Simulation summary

Pd2NiIn (P4/mmm) by MS1 -> cell volume V (4 atoms) 59.37 Å³